Calculated properties

Zr4CN [Cmmm]
functional: DFT-r2SCAN
cell volume (12 atoms): 199.9 Å³

SrAuSb [P63/mmc]
functional: PET-OMAD-S (machine-learned potential)
conventional cell volume (6 atoms): 163.4 Å³
volume per atom: 27.23 Å³

ZnCdO2 [P-4m2]
functional: WC
cell volume: 55.54 Å³
number of atoms in the cell: 4

CdRuSrH6 [R3m, no. 160]
functional: DFT-r2SCAN
unit cell volume (hexagonal axes): 301.0 Å³
number of formula units Z: 3

Cu7Al3 [C2/m]
functional: r2SCAN+D4
unit cell volume: 241.8 Å³
number of atoms in the cell: 20

L12 PtPd3 [Pm-3m, no. 221]
functional: EAM (force field)
volume of the unit cell: 58.51 Å³
number of formula units Z: 1

SrPt3In3 [Pmmn]
functional: DFT-r2SCAN
unit cell volume: 303.8 Å³
number of atoms in the cell: 14

In2Rh4Nb3Ta [Amm2, no. 38]
functional: optPBE-vdW
unit cell volume: 347.2 Å³
number of atoms in the cell: 20